Computed values

tetragonal IrPd₄Pt₄ (I4/mmm) / r²SCAN / Curie temperature TC 366 K / mean-field ordering temperature 464 K / paramagnetic Curie temperature θp 418 K / total magnon bandwidth W_mag 815 meV
CGe2Si7 (R3m) / PBEsol / electronic DOS in a window of about ±0.2 eV centered on the Fermi energy 0.079 states/eV per atom / G_VRH 56.88 GPa / Young's modulus (Voigt–Reuss–Hill average) 142.3 GPa / elastic modulus C11 162.7 GPa / elastic modulus C12 60.03 GPa / elastic modulus C13 48.60 GPa
monoclinic Li₂NbO₃ (C2/m) / r²SCAN / average Bader volume of Li 3.0 Å³ / average Bader volume of Nb 10.0 Å³ / average Bader volume of O 13.8 Å³
Ca3CrN4 (Pmn21) / r²SCAN / energy above hull (E_hull) 110 meV per atom / atomization energy per atom 4.68 eV per atom / density 3.06 g/cm^3
8H-ZnS (P6₃mc), aluminum dopant on a zinc site, site 2b at 1/3 2/3 0.38 / HSE06 / (+/0) donor level below the conduction band 0.04 eV; vs measured: ZnS (phase not stated): defect level below the conduction band 180 meV (for Al, donor)
LiNbWO6 (P-421m) / r²SCAN / frequency of the most intense Raman mode 975 cm-1 / Raman peak area percent (strongest line) 21 / scattering efficiency per unit path length and solid angle of the strongest Raman peak 460 ×10⁻⁹ per cm per sr / total Raman scattering efficiency 2200 ×10⁻⁹ per cm per sr / ⟨ε∞⟩ 4.97
Hg2Mn6S7Se (P3m1) / HSE06 (remark: not the ground state) / computed bandgap 1.3 eV
ScAu2Ga4 (R-3m) / LDA / electronic DOS in a window of about ±0.2 eV centered on the Fermi energy 0.300 states/eV per atom
LiAlSe2 (I-42d), neutral Al vacancy / r²SCAN / M_tot(with vacancy) − M_tot(pristine) 1 Bohr magnetons
Cu2Ru3O8 (C2/m) / PBEsol+U / highest polar LO phonon frequency 738 cm-1
monoclinic Ba₃CaMo₂O₉ (C2) / HSE06 / electronic part of the relative permittivity (εel) 4.99 / optical refractive index 2.23 / optical birefringence 0.070 / below-bandgap Fresnel reflectance 0.146 / electronic polarizability αe 29.6 Å³ per formula unit
SiS2-type BeI₂ / r2SCAN+rVV10 / vib. free energy (50 K) 33 meV per atom / vib. free energy (100 K) 25 meV per atom / vib. free energy (200 K) -1 meV per atom / vib. free energy (298 K) -38 meV per atom / vib. free energy (600 K) -192 meV per atom / vib. free energy (1000 K) -454 meV per atom
Ga5O6N (C2/m) / DD-r2SCANH with spin-orbit coupling / computed bandgap 4.8 eV
a-Te₃₃.₃₃O₆₆.₆₇, vanadium dopant on a tellurium site, mean over sites / HSE06 (remark: this method failed its lab check; a learned potential made the glass) / (+/0) donor level above the valence band 1.78 eV / (+/0) donor level below the conduction band 2.14 eV / (0/-) acceptor level above the valence band 2.34 eV / (0/-) acceptor level below the conduction band 1.58 eV
rhombohedral ordered Hg₀.₇₅Zn₀.₂₅Se₀.₅Te₀.₅ (R3m) / LDA / lowest Γ-point phonon frequency excluding acoustic modes (imaginary reported as negative) 22.82 cm-1
Dy2Ta3Ge4 (P21/c) / r²SCAN / compression modulus 147 GPa
orthorhombic Fe₅ZnAl₆ (Cmmm) / r²SCAN / average volume per atom 13 Å³/atom
hexagonal Zr₃Al₃C₅ (P6₃/mmc) / r²SCAN / modulus of rigidity 165.6 GPa / Young's modulus of elasticity 392 GPa; vs measured: shear modulus 157 GPa (ceramic), Young's modulus 374 GPa (ceramic)
orthorhombic Na₄PtO₂(OH)₂ (Cmmm) / r2SCAN+rVV10 / E_f -1.3 eV per atom
triclinic C₁₂H₁₂CdN₁₂ (P1̄) / r2SCAN+rVV10 / E_f 0.0 eV per atom
tetragonal Gd₂Pd₂O₅ (P4₂/m) / r²SCAN / Gd-projected mean phonon frequency 127 cm-1 / Pd-projected mean phonon frequency 204 cm-1 / O-projected mean phonon frequency 435 cm-1
amorphous 54SiO₂·26MgO·20TiO₂ / r2SCAN with HSE06's shift (remark: a learned potential made the glass) / computed Tauc gap 4.705 eV / refractive index n at λ = 633 nm 1.701
cubic La₇Hf (Fm3̄m) / r²SCAN / plasma frequency 3.06 eV / rms band velocity at the Fermi level 2.67 ×10⁵ m/s / ρ0λ product 15.8 ×10⁻¹⁶ Ω m²
tetragonal V₄Mo₅Cr (P4/mmm) / r²SCAN / optical dielectric constant (real part, 633 nm) -2.3 / Im(ε) at 633 nm 29
monoclinic CuHF₃ (P2₁/c) / r²SCAN / magnetic moment 0.0 μB per atom
Zn2SeTe (I-42d), (110) surface, 10.4 Å film / HSE06 / mean NN distance 2.481 Å / slab thickness between the outermost nuclei 8.812 Å / shortest interatomic distance 2.389 Å
Ca13Sc6F43 (R3) / HSE06 / magnitude of the largest Sc magnetic moment within atomic spheres 0.13 Bohr magnetons
rhombohedral CsNa₂Au₃Sb₂ (R3̄m) / PBEsol / elastic modulus C44 23.16 GPa / ν_VRH 0.274 / longitudinal wave speed cL in a polycrystal 2.429 km/s / S-wave velocity of the polycrystalline material 1.355 km/s / Debye temperature (elastic) 149.0 K / median energy of optical excitations 1.950 eV
tetragonal ordered BeGe₀.₅Si₀.₅N₂ (I4̄), conduction-band electrons / r2SCAN + SOC / Seebeck coefficient S at T = 600 K and doping concentration 1e+18 cm⁻³ -541 uV/K / Seebeck coefficient S at T = 600 K and doping concentration 1e+19 cm⁻³ -345 uV/K / Seebeck coefficient S at T = 600 K and doping concentration 1e+20 cm⁻³ -168 uV/K / Seebeck coefficient S at T = 600 K and doping concentration 1e+21 cm⁻³ -51 uV/K
orthorhombic Pb₃O₄ (Pbam), +1% uniaxial strain along [100], other dimensions held / r2SCAN+rVV10 / harmonic mean of the directional hole effective masses 0.478 mₑ / energy relative to the unstrained structure 0.375 meV per atom / uniaxial stress σ (positive in tension) 0.661 GPa
BiSe2 (C2/m) / r2SCAN+rVV10 and r2SCAN / effective longitudinal optical phonon frequency 17 meV
CdO(100) deposited on PrNbO₄(110) / r2SCAN+rVV10 / work of separation (WoS) 0.93 J/m2 / closest atomic contact across the interface 2.29 Å / interface dipole potential step ΔV 0.60 eV